Simulation summary

formula  space group  theory  result
rhombohedral MnRh4Sn2  R-3m  r2SCAN meta-GGA  ωp 3.95 eV; root-mean-square Fermi velocity 5.37 ×10⁵ m/s; product of resistivity and mean free path 17.8 ×10⁻¹⁶ Ω m²; plasma frequency along the direction where it is lowest 2.62 eV; maximum plasma frequency 4.47 eV; electrical resistivity times electron mean free path (ρ·λ) for transport along the best axis 14.3 ×10⁻¹⁶ Ω m²
Sc2MgCo2  P4/m  r2SCAN meta-GGA  ωp 3.05 eV; root-mean-square Fermi velocity 4.17 ×10⁵ m/s; product of resistivity and mean free path 26.1 ×10⁻¹⁶ Ω m²; plasma frequency along the direction where it is lowest 2.95 eV; maximum plasma frequency 3.10 eV; electrical resistivity times electron mean free path (ρ·λ) for transport along the best axis 25.6 ×10⁻¹⁶ Ω m²
Cu2ZnGa  Fm-3m  r2SCAN meta-GGA  ωp 8.64 eV; root-mean-square Fermi velocity 14.4 ×10⁵ m/s; product of resistivity and mean free path 9.49 ×10⁻¹⁶ Ω m²
ScPd6Au5  Immm  r2SCAN meta-GGA  ωp 4.29 eV; root-mean-square Fermi velocity 6.62 ×10⁵ m/s; product of resistivity and mean free path 18.9 ×10⁻¹⁶ Ω m²; plasma frequency along the direction where it is lowest 3.90 eV; maximum plasma frequency 4.56 eV; electrical resistivity times electron mean free path (ρ·λ) for transport along the best axis 16.7 ×10⁻¹⁶ Ω m²
rhombohedral Rh10GeAs4  R-3m  r2SCAN meta-GGA  ωp 6.06 eV; root-mean-square Fermi velocity 7.39 ×10⁵ m/s; product of resistivity and mean free path 10.1 ×10⁻¹⁶ Ω m²; plasma frequency along the direction where it is lowest 5.73 eV; maximum plasma frequency 6.22 eV; electrical resistivity times electron mean free path (ρ·λ) for transport along the best axis 9.44 ×10⁻¹⁶ Ω m²
tetragonal V2MoRu3  P4/mmm  r2SCAN meta-GGA  ωp 4.59 eV; root-mean-square Fermi velocity 3.64 ×10⁵ m/s; product of resistivity and mean free path 9.99 ×10⁻¹⁶ Ω m²; plasma frequency along the direction where it is lowest 2.52 eV; maximum plasma frequency 5.33 eV; electrical resistivity times electron mean free path (ρ·λ) for transport along the best axis 7.58 ×10⁻¹⁶ Ω m²
tetragonal YIrSbO  P4/nmm  r2SCAN meta-GGA  ωp 3.27 eV; root-mean-square Fermi velocity 4.92 ×10⁵ m/s; product of resistivity and mean free path 23.7 ×10⁻¹⁶ Ω m²; plasma frequency along the direction where it is lowest 0.98 eV; maximum plasma frequency 3.94 eV; electrical resistivity times electron mean free path (ρ·λ) for transport along the best axis 16.4 ×10⁻¹⁶ Ω m²
YIrH5  Immm  r2SCAN meta-GGA  ωp 3.99 eV; root-mean-square Fermi velocity 9.58 ×10⁵ m/s; product of resistivity and mean free path 30.1 ×10⁻¹⁶ Ω m²; plasma frequency along the direction where it is lowest 0.77 eV; maximum plasma frequency 6.80 eV; electrical resistivity times electron mean free path (ρ·λ) for transport along the best axis 10.3 ×10⁻¹⁶ Ω m²
Ti4RhIr  C2/m  r2SCAN meta-GGA  ωp 3.84 eV; root-mean-square Fermi velocity 4.64 ×10⁵ m/s; product of resistivity and mean free path 15.6 ×10⁻¹⁶ Ω m²; plasma frequency along the direction where it is lowest 3.15 eV; maximum plasma frequency 4.17 eV; electrical resistivity times electron mean free path (ρ·λ) for transport along the best axis 13.3 ×10⁻¹⁶ Ω m²
monoclinic La4CoRh  C2/m  r2SCAN meta-GGA  ωp 3.32 eV; product of resistivity and mean free path 17.7 ×10⁻¹⁶ Ω m²; plasma frequency along the direction where it is lowest 2.80 eV; maximum plasma frequency 3.64 eV; electrical resistivity times electron mean free path (ρ·λ) for transport along the best axis 15.0 ×10⁻¹⁶ Ω m²; resistivity–mean free path product along the worst axis 24.4 ×10⁻¹⁶ Ω m²
hexagonal BaAgAu  P-6m2  r2SCAN meta-GGA  ωp 3.91 eV; root-mean-square Fermi velocity 7.57 ×10⁵ m/s; product of resistivity and mean free path 24.9 ×10⁻¹⁶ Ω m²; plasma frequency along the direction where it is lowest 3.06 eV; maximum plasma frequency 4.28 eV; electrical resistivity times electron mean free path (ρ·λ) for transport along the best axis 21.3 ×10⁻¹⁶ Ω m²
orthorhombic ordered La2BiSe0.5S0.5  Imma  r²SCAN+rVV10  ωp 2.80 eV; root-mean-square Fermi velocity 5.12 ×10⁵ m/s; product of resistivity and mean free path 33.0 ×10⁻¹⁶ Ω m²; plasma frequency along the direction where it is lowest 2.76 eV; maximum plasma frequency 2.84 eV; electrical resistivity times electron mean free path (ρ·λ) for transport along the best axis 32.4 ×10⁻¹⁶ Ω m²